Computed values

2H-MoTe2 [P63/mmc], -0.5% uniaxial strain along [0001] | DFT (LDA) | uniaxial stress, positive in tension -0.268 GPa